DFT results

Task: estimate the vdW-DF3-opt1 result for cubic TiIr (Pm3̄m).
Answer: cell volume (Z = 1) 29.60 Å³ and volume per atom 14.80 Å³

Q: What does PBEsol give for orthorhombic GdZn₂Al₂ (Fmmm)?
A: The unit-cell volume (20 atoms) is 361.2 Å³ and the volume per atom is 18.06 Å³.

Q: What does PBEsol give for tetragonal Mo₂Mn (I4/mmm) (remark: not the ground state)?
A: The volume of the conventional unit cell is 83.11 Å³ and the number of formula units Z is 2.

Q: What does PBEsol give for CSi3 (R3m)?
A: The cell volume V (hexagonal axes) is 173.2 Å³, the number of atoms in the cell is 12 and the volume per atom is 14.43 Å³.